Re4Si7 [Cm] by LDA => volume of the unit cell (Z = 4) 588.7 Å³
VPO4·2H2O [P2_1/c] by r2SCAN+U+rVV10 => cell volume V (48 atoms) 445.9 Å³
Rb2AuI [R-3m] by GAM => conventional cell volume (hexagonal axes) 597.2 Å³, number of atoms in the cell 12
MgZnO2 [Cm] by rigid-ion Morse (force field) => volume of the conventional unit cell 284.3 Å³, number of formula units Z 6
Zn3PBrI2 [Pm] by r2SCAN+SOC => unit cell volume (7 atoms) 201.8 Å³
InPt2Ca2 [C2/c] by r²SCAN => cell volume 452.4 Å³, number of atoms in the cell 20
Ge5Si2 [R3m] by GFN1-xTB (tight binding) => unit cell volume (hexagonal axes) 991.9 Å³, number of formula units Z 6
ZnTeSe4 [P2/c] by AM05 => volume of the conventional unit cell 341.1 Å³, number of formula units Z 2, volume per atom 28.43 Å³
SnNi14Sb [P4/mmm] by r²SCAN => unit cell volume (Z = 1) 185.4 Å³, volume per atom 11.59 Å³
BiAuSc2O6 [P1] by r2SCAN+rVV10 => conventional cell volume 502.0 Å³, number of atoms in the cell 40, volume per atom 12.55 Å³
D022 Al3V by MACE-MPA-0 (machine-learned potential) => unit cell volume 113.8 Å³, number of formula units Z 2, volume per atom 14.23 Å³
Cu2KF6 [Ima2] by r2SCAN+rVV10 => unit cell volume (Z = 4) 510.8 Å³, volume per atom 14.19 Å³
Au4RhY5 [P4/mmm] by PBEsol => unit cell volume 217.7 Å³, number of atoms in the cell 10
Zn3Hg2SSe4 [R3m] by r2SCAN+SOC => conventional cell volume (hexagonal axes, 30 atoms) 735.8 Å³, volume per atom 24.53 Å³
L12 Pd3Pt by LDA => cell volume V 57.21 Å³, number of atoms in the cell 4
Zr3Ta3CN2 [P3m1] by BLYP => unit cell volume 139.5 Å³, number of atoms in the cell 9
2H-GaP by LDA => unit cell volume (Z = 2) 80.22 Å³
KF3 [Im-3] by PBE => cell volume V (32 atoms) 704.3 Å³, volume per atom 22.01 Å³
GaIn3As2N2 [Pm] by PET-MAD-S 1.6 (machine-learned potential) => cell volume 319.0 Å³, number of formula units Z 2, volume per atom 19.94 Å³
SnGe2O6 [P4_2/mnm] by r²SCAN => cell volume V (Z = 2) 183.6 Å³
omega-phase Ti by SCAN => volume of the unit cell 50.79 Å³, number of atoms in the cell 3, volume per atom 16.93 Å³
HfTiV2Si4 [Pm] by PBEsol => cell volume 114.4 Å³, number of formula units Z 1
Si2GeC [P1] by PBEsol => cell volume V 180.4 Å³, number of atoms in the cell 12
WMoO6 [P4mm] by LDA => volume of the conventional unit cell 109.0 Å³, number of formula units Z 1, volume per atom 13.62 Å³
HfK2O3 [P6_3/mcm] by r²SCAN => conventional cell volume 362.6 Å³, number of formula units Z 4
PO2 [Im-3] by HSE06+D3(BJ) => conventional cell volume (Z = 12) 529.8 Å³
ZrCu4S4 [P-42m] by HSE06+D3 => conventional cell volume 166.0 Å³, number of atoms in the cell 9
PtPd4Mg5 [P4/mmm] by MACE-MPA-0 (machine-learned potential) (remark: doubtful: it relaxed to a cell whose proportions differ from the given one's by over 8%) => volume of the unit cell (10 atoms) 160.1 Å³, volume per atom 16.01 Å³
TaOTe [Cmmm] by r²SCAN => volume of the unit cell 222.9 Å³, number of atoms in the cell 12
D019 InTi3 [P6_3/mmc] by MS2 => volume of the conventional unit cell 141.9 Å³, number of formula units Z 2, volume per atom 17.74 Å³
AlMg6B3S12 [Pm] by PET-MAD-S 1.6 (machine-learned potential) => cell volume (22 atoms) 417.5 Å³
RuMoN [I-4m2] by MACE-MPA-0 (machine-learned potential) => volume of the unit cell 140.4 Å³, number of formula units Z 4